Simulation summary

compound, space group, theory, elastic constant (C11) [GPa], elastic constant (C12) [GPa], elastic constant (C13) [GPa], elastic constant (C22) [GPa], elastic constant (C23) [GPa], elastic constant (C33) [GPa]
orthorhombic Co1 Fe7, #47, r2SCAN, 250, 156, 148, 291, 96.0, 296